Al6Mn5 (Immm, no. 71)
functional: PBEsol
volume of the unit cell: 293.5 Å³
number of atoms in the cell: 22